Simulation summary

Q: What does HSE06+SOC give for valence-band holes in rhombohedral Cs3(B12H12)Br [#166]?
A: The maximum S²σ/τ at room temperature is 14 ×10¹⁰ W/(m K² s), the maximum S²σ/τ at 600 K is 18 ×10¹⁰ W/(m K² s) and the maximum S²σ/τ at 900 K is 18 ×10¹⁰ W/(m K² s).

Q: What does r²SCAN+SOC give for valence-band holes in monoclinic Na2BaSi2O6 [#4]?
A: The maximum S²σ/τ at room temperature is 7.9 ×10¹⁰ W/(m K² s), the maximum S²σ/τ at 600 K is 9.4 ×10¹⁰ W/(m K² s) and the maximum S²σ/τ at 900 K is 11 ×10¹⁰ W/(m K² s).

Q: What does r²SCAN+SOC give for valence-band holes in monoclinic TlSbP2S6 [#4]?
A: The maximum S²σ/τ at room temperature is 14 ×10¹⁰ W/(m K² s), the maximum S²σ/τ at 600 K is 20 ×10¹⁰ W/(m K² s) and the maximum S²σ/τ at 900 K is 20 ×10¹⁰ W/(m K² s).

Task: estimate the HSE06+SOC result for valence-band holes in tetragonal YBi(PO4)2 [#119].
Answer: maximum S²σ/τ at room temperature 15 ×10¹⁰ W/(m K² s), maximum S²σ/τ at 600 K 32 ×10¹⁰ W/(m K² s) and maximum S²σ/τ at 900 K 46 ×10¹⁰ W/(m K² s)

Task: estimate the r²SCAN+SOC result for holes in RbZnBP2O8 [P-1] (remark: The holes are so heavy that they may hop rather than move in bands, which the calculation assumes).
Answer: maximum S²σ/τ at room temperature 4.9 ×10¹⁰ W/(m K² s), maximum S²σ/τ at 600 K 6.1 ×10¹⁰ W/(m K² s) and maximum S²σ/τ at 900 K 6.6 ×10¹⁰ W/(m K² s)

Q: What does r²SCAN+SOC give for holes in Ba2Y2O5 [C2/m]?
A: The maximum S²σ/τ at room temperature is 11 ×10¹⁰ W/(m K² s), the maximum S²σ/τ at 600 K is 22 ×10¹⁰ W/(m K² s) and the maximum S²σ/τ at 900 K is 27 ×10¹⁰ W/(m K² s).

Task: estimate the r²SCAN+SOC result for conduction-band electrons in orthorhombic CuGeIrS4 [#74] (remark: The undoped crystal's own electrons and holes change the coefficient by 10 μV/K or more up to 10¹⁸ per cm³ at 900 K, and the second set's often at heavier doping and lower temperature too. Those values hang on the gap, and on giving electrons and holes the same relaxation time. r2SCAN usually makes a gap too narrow. HSE06 gives these bands a gap of 1.37 eV).
Answer: maximum S²σ/τ at room temperature 3.5 ×10¹⁰ W/(m K² s), maximum S²σ/τ at 600 K 12 ×10¹⁰ W/(m K² s) and maximum S²σ/τ at 900 K 24 ×10¹⁰ W/(m K² s)

Task: estimate the r²SCAN+SOC result for conduction-band electrons in orthorhombic MgHg2Te3 [#36] (remark: The undoped crystal's own electrons and holes change the coefficient by 10 μV/K or more up to 10¹⁸ per cm³ at 900 K, and the second set's often at heavier doping and lower temperature too. Those values hang on the gap, and on giving electrons and holes the same relaxation time. r2SCAN usually makes a gap too narrow. HSE06 gives these bands a gap of 0.83 eV).
Answer: maximum S²σ/τ at room temperature 0.99 ×10¹⁰ W/(m K² s), maximum S²σ/τ at 600 K 2.7 ×10¹⁰ W/(m K² s) and maximum S²σ/τ at 900 K 5.0 ×10¹⁰ W/(m K² s)

Q: What does r²SCAN+SOC give for electrons in Rb2SnO2 [P212121]?
A: The maximum S²σ/τ at room temperature is 9.6 ×10¹⁰ W/(m K² s), the maximum S²σ/τ at 600 K is 19 ×10¹⁰ W/(m K² s) and the maximum S²σ/τ at 900 K is 23 ×10¹⁰ W/(m K² s).

Q: What does r²SCAN+SOC give for conduction-band electrons in orthorhombic K2SiAs2 [#72]?
A: The maximum S²σ/τ at room temperature is 9.1 ×10¹⁰ W/(m K² s), the maximum S²σ/τ at 600 K is 27 ×10¹⁰ W/(m K² s) and the maximum S²σ/τ at 900 K is 45 ×10¹⁰ W/(m K² s).

Q: What does r²SCAN+SOC give for conduction-band electrons in γ-magnesium orthogermanate?
A: The maximum S²σ/τ at room temperature is 2.4 ×10¹⁰ W/(m K² s), the maximum S²σ/τ at 600 K is 6.8 ×10¹⁰ W/(m K² s) and the maximum S²σ/τ at 900 K is 12 ×10¹⁰ W/(m K² s).

Q: What does r²SCAN+SOC give for conduction-band electrons in orthorhombic Al2SeO6 [#58]?
A: The maximum PF/τ at room temperature with a Seebeck coefficient of at least 100 μV/K in magnitude is 3.4 ×10¹⁰ W/(m K² s).

Q: What does HSE06+SOC give for conduction-band electrons in tetragonal ordered Mg0.8Cd0.2S [#119]?
A: The maximum S²σ/τ at room temperature is 2.1 ×10¹⁰ W/(m K² s), the maximum S²σ/τ at 600 K is 5.6 ×10¹⁰ W/(m K² s) and the maximum S²σ/τ at 900 K is 9.1 ×10¹⁰ W/(m K² s).

Task: estimate the r²SCAN+SOC result for valence-band holes in tetragonal KAuSe2 [#127] (remark: The undoped crystal's own electrons and holes change the coefficient by 10 μV/K or more up to 10¹⁹ per cm³ at 900 K, and the second set's often at heavier doping and lower temperature too. Those values, of which some even have their sign reversed, hang on the gap, and on giving electrons and holes the same relaxation time. r2SCAN usually makes a gap too narrow. HSE06 gives these bands a gap of 1.60 eV).
Answer: maximum PF/τ at room temperature with a Seebeck coefficient of at least 100 μV/K in magnitude 7.2 ×10¹⁰ W/(m K² s)

Task: estimate the HSE06+SOC result for conduction-band electrons in orthorhombic BaAg2GeSe4 [#23].
Answer: maximum PF/τ at room temperature with a Seebeck coefficient of at least 100 μV/K in magnitude 4.3 ×10¹⁰ W/(m K² s), maximum PF/τ at 600 K with a Seebeck coefficient of at least 100 μV/K in magnitude 12 ×10¹⁰ W/(m K² s) and maximum PF/τ at 900 K with a Seebeck coefficient of at least 100 μV/K in magnitude 23 ×10¹⁰ W/(m K² s)

Task: estimate the r²SCAN+SOC result for electrons in tetragonal BaTiO3 [P4mm].
Answer: maximum S²σ/τ at room temperature 10 ×10¹⁰ W/(m K² s), maximum S²σ/τ at 600 K 24 ×10¹⁰ W/(m K² s) and maximum S²σ/τ at 900 K 37 ×10¹⁰ W/(m K² s)

Q: What does r²SCAN+SOC give for electrons in AgHgPS4 [Pc]?
A: The maximum PF/τ at room temperature with a Seebeck coefficient of at least 100 μV/K in magnitude is 2.2 ×10¹⁰ W/(m K² s), the maximum PF/τ at 600 K with a Seebeck coefficient of at least 100 μV/K in magnitude is 6.0 ×10¹⁰ W/(m K² s) and the maximum PF/τ at 900 K with a Seebeck coefficient of at least 100 μV/K in magnitude is 13 ×10¹⁰ W/(m K² s).

Task: estimate the r²SCAN+SOC result for valence-band holes in orthorhombic LiNO3·3H2O [#63] (remark: The holes are so heavy that they may hop rather than move in bands, which the calculation assumes).
Answer: maximum S²σ/τ at room temperature 5.2 ×10¹⁰ W/(m K² s), maximum S²σ/τ at 600 K 4.0 ×10¹⁰ W/(m K² s) and maximum S²σ/τ at 900 K 3.2 ×10¹⁰ W/(m K² s)

Task: estimate the HSE06+SOC result for valence-band holes in monoclinic SbAsTe3 [#12].
Answer: maximum PF/τ at room temperature with a Seebeck coefficient of at least 100 μV/K in magnitude 6.6 ×10¹⁰ W/(m K² s) and maximum PF/τ at 600 K with a Seebeck coefficient of at least 100 μV/K in magnitude 33 ×10¹⁰ W/(m K² s)

Task: estimate the r²SCAN+SOC result for conduction-band electrons in hexagonal Li8SiO6 (octalithium silicate) [#185].
Answer: maximum S²σ/τ at room temperature 3.2 ×10¹⁰ W/(m K² s) and maximum S²σ/τ at 900 K 17 ×10¹⁰ W/(m K² s)

Task: estimate the r²SCAN+SOC result for holes in Tl2TiF6 [P-3m1].
Answer: maximum S²σ/τ at room temperature 31 ×10¹⁰ W/(m K² s), maximum S²σ/τ at 600 K 48 ×10¹⁰ W/(m K² s) and maximum S²σ/τ at 900 K 53 ×10¹⁰ W/(m K² s)

Q: What does r²SCAN+SOC give for valence-band holes in orthorhombic Cu2CdSiS4 [#31]?
A: The maximum S²σ/τ at room temperature is 10 ×10¹⁰ W/(m K² s), the maximum S²σ/τ at 600 K is 30 ×10¹⁰ W/(m K² s) and the maximum S²σ/τ at 900 K is 43 ×10¹⁰ W/(m K² s).

Q: What does HSE06+SOC give for holes in tetragonal SiS2 [I-42d]?
A: The maximum S²σ/τ at room temperature is 17 ×10¹⁰ W/(m K² s), the maximum S²σ/τ at 600 K is 42 ×10¹⁰ W/(m K² s) and the maximum S²σ/τ at 900 K is 53 ×10¹⁰ W/(m K² s).

Task: estimate the HSE06+SOC result for conduction-band electrons in trigonal Ca2(CN2)F2 [#164].
Answer: maximum S²σ/τ at room temperature 3.8 ×10¹⁰ W/(m K² s), maximum S²σ/τ at 600 K 11 ×10¹⁰ W/(m K² s) and maximum S²σ/τ at 900 K 18 ×10¹⁰ W/(m K² s)

Task: estimate the HSE06+SOC result for valence-band holes in triclinic Ba2Zn7F18 [#2] (remark: The holes are so heavy that they may hop rather than move in bands, which the calculation assumes).
Answer: maximum S²σ/τ at room temperature 8.4 ×10¹⁰ W/(m K² s), maximum S²σ/τ at 600 K 9.6 ×10¹⁰ W/(m K² s) and maximum S²σ/τ at 900 K 9.7 ×10¹⁰ W/(m K² s)

Q: What does HSE06+SOC give for valence-band holes in stannite Ag2CdGeSe4?
A: The maximum S²σ/τ at room temperature is 14 ×10¹⁰ W/(m K² s), the maximum S²σ/τ at 600 K is 40 ×10¹⁰ W/(m K² s) and the maximum S²σ/τ at 900 K is 60 ×10¹⁰ W/(m K² s).

Q: What does r²SCAN+SOC give for holes in LiNbF6 [R-3] (remark: The holes are so heavy that they may hop rather than move in bands, which the calculation assumes)?
A: The maximum S²σ/τ at room temperature is 15 ×10¹⁰ W/(m K² s), the maximum S²σ/τ at 600 K is 15 ×10¹⁰ W/(m K² s) and the maximum S²σ/τ at 900 K is 14 ×10¹⁰ W/(m K² s).

Q: What does HSE06+SOC give for conduction-band electrons in monoclinic Ba4Mg(CN2)4F2 [#14]?
A: The maximum S²σ/τ at room temperature is 7.3 ×10¹⁰ W/(m K² s), the maximum S²σ/τ at 600 K is 12 ×10¹⁰ W/(m K² s) and the maximum S²σ/τ at 900 K is 14 ×10¹⁰ W/(m K² s).

Task: estimate the r²SCAN+SOC result for conduction-band electrons in tetragonal AgCuIn2Te4 [#82] (remark: The undoped crystal's own electrons and holes change the coefficient by 10 μV/K or more up to 10¹⁸ per cm³ at 600 K and up to 10¹⁸ at 900 K, and the second set's often at heavier doping and lower temperature too. Those values hang on the gap, and on giving electrons and holes the same relaxation time. r2SCAN usually makes a gap too narrow. HSE06 gives these bands a gap of 0.75 eV).
Answer: maximum PF/τ at room temperature with a Seebeck coefficient of at least 100 μV/K in magnitude 0.77 ×10¹⁰ W/(m K² s) and maximum PF/τ at 600 K with a Seebeck coefficient of at least 100 μV/K in magnitude 2.5 ×10¹⁰ W/(m K² s)

Task: estimate the HSE06+SOC result for electrons in Na3Ca2TaO6 [Fddd].
Answer: maximum PF/τ at room temperature with a Seebeck coefficient of at least 100 μV/K in magnitude 8.0 ×10¹⁰ W/(m K² s)

Q: What does r²SCAN+SOC give for valence-band holes in normal spinel lithium tetrachlorozincate?
A: The maximum S²σ/τ at room temperature is 23 ×10¹⁰ W/(m K² s), the maximum S²σ/τ at 600 K is 38 ×10¹⁰ W/(m K² s) and the maximum S²σ/τ at 900 K is 46 ×10¹⁰ W/(m K² s).

Q: What does HSE06+SOC give for conduction-band electrons in tetragonal AgMg2GaSe4 [#121]?
A: The maximum S²σ/τ at room temperature is 1.7 ×10¹⁰ W/(m K² s), the maximum S²σ/τ at 600 K is 4.6 ×10¹⁰ W/(m K² s) and the maximum S²σ/τ at 900 K is 8.2 ×10¹⁰ W/(m K² s).